With r2SCAN, we obtain for Sr2GeTe in Cmcm a r2SCAN resistivity of a square wire of width 8 nm at 300 K of 61.4 μΩ-cm.